At the SevenNet-0 (machine-learned potential) level, Cd3BN3 (space group P4/mmm) shows a unit cell volume of 97.61 Å³ and a number of formula units Z of 1.
According to BLYP, anatase (titanium(IV) oxide) has a unit cell volume (Z = 4) of 144.7 Å³ and a volume per atom of 12.06 Å³.
At the DFT (r2SCAN) level, Cu₈In₂SnPbSb₄ (space group Cmmm, no. 65) shows a unit cell volume (32 atoms) of 632.5 Å³ and a volume per atom of 19.76 Å³.
According to optB88-vdW, W2CuPt (space group Pmmm) has a unit cell volume (Z = 1) of 59.66 Å³.
At the DFT (r2SCAN) level, ZrZnInAl intermetallic (space group Pmmm, no. 47) shows a unit cell volume of 73.40 Å³ and a number of formula units Z of 1.
At the PET-OMAD-S (machine-learned potential) level, Ca3MgIn (space group Cmcm) shows a unit cell volume of 613.6 Å³ and a number of formula units Z of 4.
At the DFT (r2SCAN) level, Ba₇Au₄Zn intermetallic (space group Cm, no. 8) shows a unit cell volume (Z = 2) of 993.6 Å³ and a volume per atom of 41.40 Å³.
According to rev-vdW-DF2, Sn2SeTe (space group P21/m) has a unit cell volume (8 atoms) of 240.4 Å³.
At the PET-OMAD-S (machine-learned potential) level, Cu2HgSnSe2Te2 (space group Fmm2) shows a unit cell volume of 857.2 Å³, a number of atoms in the cell of 32 and a volume per atom of 26.79 Å³.
According to DFT (PBEsol), Al₃As₂Sb (space group I4̄m2, no. 119) has a unit cell volume of 299.3 Å³ and a number of formula units Z of 2.
At the DFT (r2SCAN) level, Be31CrO32 (space group Cm) shows a unit cell volume (Z = 2) of 933.1 Å³ and a volume per atom of 7.290 Å³.
According to DFT (r2SCAN), Al₆C₃N₂ (space group R3̄m, no. 166) has a unit cell volume (hexagonal axes, Z = 12) of 1468 Å³.
According to DFT (r2SCAN), barium actinium niobium oxide (Ba₅Ac₂Nb₁₆O₄₀) (space group P2/m, no. 10) has a unit cell volume of 865.6 Å³ and a number of atoms in the cell of 63.
At the DFT (r2SCAN) level, cesium thallium yttrium fluoride (CsTl₂YF₆) (space group R3̄, no. 148) shows a unit cell volume (hexagonal axes, Z = 3) of 669.9 Å³ and a volume per atom of 22.33 Å³.
At the SOGGA level, PtCu4 (space group I4/m) shows a unit cell volume of 120.5 Å³ and a number of formula units Z of 2.
At the DFT (r2SCAN) level, MnGa12 (space group Im-3) (remark: doubtful) shows a unit cell volume of 441.2 Å³ and a number of atoms in the cell of 26.
At the DFT (PBEsol) level, molybdenum silicide (Mo₂Si) (space group P3̄1m, no. 162) shows a unit cell volume of 155.7 Å³ and a number of atoms in the cell of 9.
According to DFT (r2SCAN), Mg2LaAs2 (space group P-3m1) has a unit cell volume of 120.6 Å³ and a number of atoms in the cell of 5.
According to DFT (r2SCAN), titanium nickel hydride (TiNiH₃) (space group Cmcm, no. 63) has a unit cell volume (20 atoms) of 136.0 Å³ and a volume per atom of 6.800 Å³.
According to r2SCAN+U, zinc iron oxide (Zn₄Fe₂O₇) (space group P2₁/m, no. 11) has a unit cell volume (26 atoms) of 525.7 Å³ and a volume per atom of 20.22 Å³.
At the DFT (r2SCAN) level, gadolinium tantalum nitride (GdTaN₂) (space group P6₃/mmc, no. 194) shows a unit cell volume (8 atoms) of 98.64 Å³ and a volume per atom of 12.33 Å³.
According to DFT (r2SCAN), calcium yttrium iridium germanide (CaYIr₄Ge₄) (space group P4/mmm, no. 123) has a unit cell volume (Z = 1) of 177.1 Å³ and a volume per atom of 17.71 Å³.
At the MACE-MPA-0 (machine-learned potential) level, zirconium titanium gallium oxide (ZrTi₅Ga₂O₂) (space group Amm2, no. 38) shows a unit cell volume (20 atoms) of 283.8 Å³.
At the DFT (r2SCAN) level, SrAlSn intermetallic (space group P6̄m2, no. 187) shows a unit cell volume (6 atoms) of 175.8 Å³.